compound & space group & theory & result \\
\hline
IrCo2NiSi8 & R3m & GFN1-xTB (tight binding) & unit-cell volume (hexagonal axes) 527.6 Å³; number of formula units Z 3; volume per atom 14.65 Å³ \\
La2BeN2 & I4/mmm & r2SCAN & unit-cell volume 164.3 Å³; number of formula units Z 2 \\
Na3SbTe4 & Cmmm & r2SCAN & unit-cell volume 491.8 Å³; number of atoms in the cell 16 \\
Ag4Sn & I4/m & MACE-MPA-0 (machine-learned potential) & volume of the unit cell 191.4 Å³; number of formula units Z 2; volume per atom 19.14 Å³ \\
CaHfN2 & P4/nmm & HSE06 & unit cell volume (Z = 2) 125.8 Å³; volume per atom 15.73 Å³ \\
CsTlGeTe3 & P-1 & r2SCAN+rVV10 & unit cell volume 465.4 Å³; number of atoms in the cell 12; volume per atom 38.78 Å³ \\
Nb2WPt & Immm & PET-OMat-S (machine-learned potential) & conventional cell volume 136.7 Å³; number of formula units Z 2 \\
Al2Cu & I4/mmm & EAM (force field) & unit cell volume (Z = 2) 80.60 Å³ \\